First-principles data

| Crystal | Space group | System | Theory | Calculated band gap [eV] | experiment |
|---|---|---|---|---|---|
| S | C2/m | at 6 GPa | rev-vdW-DF2 | 0.0 | S (Fddd) at ambient pressure: band gap = 2.6 eV (300 K) |
| Cs$_3$PSeS$_2$ | Cm, no. 8 | Cm atomic arrangement with 33% mixed pairs | DD-RSH-CAM | 3.9 | - |
| Zn$_5$RuHf$_6$ | Cmmm, no. 65 | - | DFT-r2SCAN | 0.0 | - |
| InCu$_4$Lu | F$\bar{4}$3m, no. 216 | +2.4% (001) biaxial strain | OFR2 | 0.0 | - |
| MnCo$_2$CsBr$_8$ | R$\bar{3}$, no. 148 | - | DFT-HSE06 | 0.0 | - |
| NpCaCl$_6$ | R$\bar{3}$, no. 148 | - | DFT-HSE06 | 3.5 | - |
| HgSnSeTe | P4/mmm | - | DFT-HSE06 | 0.0 | - |
| tetragonal Cs$_2$AgSrF$_6$ | I4/mmm | - | DFT-HSE06 | 2.6 | - |
| In$_2$MgGeN$_4$ | I$\bar{4}$2m, no. 121 | - | DFT-HSE06 | 2.0 | - |
| PtPdBa$_4$I$_2$ | P2/m, no. 10 | - | DFT-HSE06 | 0.0 | - |
| C$_{10}$H$_8$Br$_2$CdI$_2$N$_2$ | P2$_1$/c, no. 14 | - | DFT-HSE06 | 3.6 | - |
| ZnHg$_3$Se$_4$ | Amm2, no. 38 | +1% (100) biaxial strain | DFT-HSE06 | 0.2 | - |